First-principles data

With r2SCAN+U, we obtain for Mg₂O₉Ti₄ (P3̄c1) an elastic tensor component C11 of 339 GPa, an elastic tensor component C12 of 149 GPa, an elastic tensor component C13 of 121 GPa, an elastic tensor component C33 of 283 GPa, an elastic tensor component C44 of 86.0 GPa and an elastic tensor component C14 of 13.9 GPa.